Simulation summary

crystal	space group	system	observed	functional	remark	result
SrLaMgTaO6	No. 7	V_Mg center, growth conditions giving the lowest defect formation energy	-	r²SCAN with HSE06 band edges	-	formation energy with Fermi level at valence band top (charge -2) 7.00 eV
Ba2DySbO6	No. 225	hole transport	-	HSE06 hybrid DFT	-	Seebeck coefficient at 900 K (doping 1e+18 per cm³) 846 μV/K; Seebeck coefficient at 900 K (doping 1e+19 per cm³) 648 μV/K; Seebeck coefficient at 900 K (doping 1e+20 per cm³) 450 μV/K; Seebeck coefficient at 900 K (doping 1e+21 per cm³) 251 μV/K
amorphous Se-Ge-Si (26 at.% Ge and 5 at.% Si, balance Se)	-	-	-	r2SCAN meta-GGA	a learned potential made the glass	static dielectric constant 7.966
Li2SrAl2Ge2	No. 166	-	-	r2SCAN meta-GGA	-	highest vibration at Γ, without the longitudinal shift 410 cm⁻¹; lowest optical vibration 108 cm⁻¹; frequency of Sr in step with its own copies 101.6 cm⁻¹
WTiC2	No. 38	-	-	PET-OMat-S (machine-learned potential)	-	lowest optical phonon at the zone centre (negative if imaginary) 139.8 cm⁻¹
FeC6N2H4Br2	Pmc21	-	-	r²SCAN+rVV10	-	layer spacing in the crystal 7.18 Å; shortest contact between layers 2.30 Å
Li2WO3(TeO3)	No. 14	-	-	optB86b-vdW	-	formation energy -2.01 eV per atom
cubic tin(IV) oxide	No. 205	-	SnO2 (P42/mnm): band gap = 3.6 eV (n-type)	TASK	-	theoretical widest gap near the Fermi level 2.404 eV; theoretical gap between filled and empty levels 2.404 eV
Y2Pd2O5	P42/m	-	-	r²SCAN with spin–orbit coupling	-	valence spin splitting 0.00 meV; valence spin splitting coefficient α 0.00 eV Å; conduction spin splitting 0.00 meV; conduction spin splitting coefficient α 0.00 eV Å
Ca3PbF8	Pm-3m	-	-	r2SCAN meta-GGA	-	hole mass (harmonic mean over directions) 2.272 m_e; shear modulus (Hill average) 37.47 GPa; Young's modulus (Hill average) 98.27 GPa; highest zone-centre vibration of the computed cell 397.1 cm⁻¹; energy of mixing from CaF2 and PbF2 in the Fm-3m structure 18.47 meV/atom; Poisson's ratio (Hill average) 0.311
VCoSi	F-43m	-	-	r2SCAN meta-GGA	-	distance to the next valence band 0.00 eV
Y2Rh5AlB2	No. 127	-	-	r2SCAN meta-GGA	-	reflectance (450 nm) 45 %; reflectance (550 nm) 48 %; reflectance (633 nm) 48 %; reflectance (650 nm) 48 %
Y6Ge2SiTe3	C2/m	-	-	r²SCAN+rVV10	-	elastic constant (C46) -8.1 GPa
K2BiScTe4	P2/m	-	-	r²SCAN+rVV10	-	energy above hull 8 meV/atom; cohesive energy 3.43 eV/atom; density 5.10 g/cm³; formation energy with spin-orbit coupling -1.061 eV/atom
gamma-Ca2SiO4	Pnma	-	-	Boltzmann equation in r²SCAN	-	share of the lattice thermal conductivity that is tunnelling between modes at 300 K by the Boltzmann equation in r2SCAN 5.75 %; ratio of the best direction's lattice thermal conductivity to the worst's at 300 K by the Boltzmann equation in r2SCAN 1.70; lattice thermal conductivity in its worst direction at 300 K by the Boltzmann equation in r2SCAN 5.24 W/(m K); mean width of the phonons, as a share of their frequency, in r2SCAN at 300 K 1.5 %; mean lattice thermal conductivity at 300 K by the Boltzmann equation in r2SCAN 7.42 W/(m K)
tetragonal WSi2	I4/mmm	-	-	HSE06 with spin–orbit coupling	-	undoped Seebeck coefficient (a, 300 K) 4 μV/K; undoped Seebeck coefficient (a, 600 K) 9 μV/K; undoped Seebeck coefficient (a, 900 K) 14 μV/K; undoped Seebeck coefficient (c, 300 K) -8 μV/K; undoped Seebeck coefficient (c, 600 K) -15 μV/K; undoped Seebeck coefficient (c, 900 K) -23 μV/K
Rb2NaAlP2	Ibam	-	-	r²SCAN+rVV10	-	electrons per atom (filled shells, Rb 4p) 6.0; band centre from the valence band top (filled shells, Rb 4p) -11.98 eV; electrons per atom (filled shells, Al 3p) 1.9; electrons per atom (filled shells, P 3p) 4.5; band centre from the valence band top (filled shells, P 3p) -1.44 eV
Rh2TaGe	No. 139	-	-	r2SCAN meta-GGA	-	states at the Fermi level per eV per atom of its element (Rh 4d) 0.54; states at the Fermi level per eV per atom of its element (Ta 5d) 0.62; states at the Fermi level per eV per atom of its element (Ge 4s) 0.041; states at the Fermi level per eV per atom of its element (Ge 4p) 0.23
Rb2BeSiSe4	No. 70	-	-	r²SCAN+rVV10	-	energy above hull 12 meV/atom; cohesive energy 3.73 eV/atom; density 3.77 g/cm³
half-Heusler NbCoGe	-	-	-	r²SCAN with spin–orbit coupling	-	valence spin splitting 0.00 meV; valence spin splitting coefficient α 0.06 eV Å; conduction spin splitting 0.00 meV
SrCa2Pd8Pt	No. 166	-	-	r2SCAN meta-GGA	-	colour CIELAB (L*) 82; colour CIELAB (a*) 0.00; colour CIELAB (b*) 7; colour CIELAB (C*) 7
M-terbium orthotantalate	-	-	-	r2SCAN meta-GGA	-	field gradient Vzz (Ta) -25.9 ×10²¹ V/m²; field gradient's asymmetry (Ta) 0.20; quadrupole coupling size (Ta) 1985 MHz; highest NQR line (Ta) 424 MHz
C7H15NO4	No. 4	-	-	r²SCAN+rVV10	-	field gradient Vzz (N) 0.31 ×10²¹ V/m²; field gradient's asymmetry (N) 0.57; quadrupole coupling size (N) 0.152 MHz; highest NQR line (N) 0.136 MHz
Mn3ReO8	No. 164	(01-11) facet	-	r2SCAN meta-GGA	-	surface ionization energy 5.88 eV
KPu4Cl12	Im-3	-	-	r²SCAN+U	-	volume 33.8 Å³ per atom
Ti3Pt2PdGa2Al	No. 38	-	-	r2SCAN meta-GGA	-	formation energy -0.85 eV per atom
NbV5Mo6	Immm	-	-	r2SCAN meta-GGA	-	unscreened plasma energy of free electrons 7.20 eV; least unscreened plasma energy over polarisations 6.73 eV; lowest plasmon 11.25 eV; plasmonic quality −ε1/ε2 at 633 nm 0.05; sunlight absorbed by an opaque piece 33 %; daylight through a 10 nm film 15 %
Ca6SnGeO2	No. 51	2/2 superlattice	-	SevenNet-l3i5+D3(BJ) (machine-learned potential)	-	volume 21.3 Å³ per atom
Ir6CuGa5	Cmmm	-	-	r2SCAN meta-GGA	-	formation energy -0.40 eV per atom
ZrIr2Zn	No. 225	-	-	r2SCAN meta-GGA	-	shear modulus 87.5 GPa; Young's modulus 232 GPa; Poisson ratio 0.33; density 14.4 g/cm³; hydrostatic bulk modulus 221 GPa; universal anisotropy index 0.59
BaSn2S3	C2/c	-	-	r2SCAN meta-GGA	-	lowest optical phonon at the zone centre (negative if imaginary) 35.01 cm⁻¹; mean lattice thermal conductivity at 300 K 1.228 W/(m K); mean lattice thermal conductivity at 300 K with a single isotope of each element 1.235 W/(m K)
ScRhIrSi2	No. 119	-	-	r2SCAN meta-GGA	-	field gradient Vzz (Si) 0.60 ×10²¹ V/m²